Simulation summary

| compound | symmetry | system | functional | formation energy with Fermi level in mid gap [eV] |
|---|---|---|---|---|
| AgAlGe2O6 | C2/c, #15 | Sr incorporated on the Ag sublattice, in equilibrium with the phases into which the crystal would decompose | r²SCAN with HSE06 band edges | 0.68 |